formula  space group  theory  result
TiS  P-6m2  hybrid DFT (HSE06)  volume of the conventional unit cell (2 atoms) 28.86 Å³
yttrium nitride (YN)  P-6m2  DFT-PBEsol  unit-cell volume 28.75 Å³; number of formula units Z 1
GeSi$_2$  C2/m  GFN1-xTB (tight binding)  conventional cell volume 544.4 Å³; number of formula units Z 8
intermetallic Sc$_6$Fe$_2$Bi  Immm  DFT (r2SCAN)  unit cell volume 771.1 Å³; number of atoms in the cell 36
As$_2$Ca$_3$Hg$_2$P$_2$  Cm  hybrid DFT (HSE06)  unit cell volume (18 atoms) 418.7 Å³
hafnium cobalt ruthenium silicide (Hf$_2$CoRu$_3$Si$_4$)  C222  PET-OMat-S (machine-learned potential)  unit cell volume 300.7 Å³; number of atoms in the cell 20
NiIrZn  I4mm  DFT (r2SCAN)  conventional cell volume 76.68 Å³; number of atoms in the cell 6; volume per atom 12.78 Å³
CaCu2Sc2O6  C2/m  r2SCAN+U  conventional cell volume 252.3 Å³; number of atoms in the cell 22; volume per atom 11.47 Å³
L10 ZnPd  P4/mmm  DFT (LDA)  cell volume 26.38 Å³; number of atoms in the cell 2; volume per atom 13.19 Å³
Cu$_2$GeSe$_3$TeZn  Amm2  PET-OMat-S (machine-learned potential)  volume of the conventional unit cell (Z = 4) 764.8 Å³; volume per atom 23.90 Å³
Li2SnN2  P-3m1  PET-OMat-S (machine-learned potential)  conventional cell volume (Z = 1) 51.58 Å³
lanthanum osmium silicide (LaOsSi$_3$)  I4mm  mBEEF  volume of the unit cell 178.3 Å³; number of atoms in the cell 10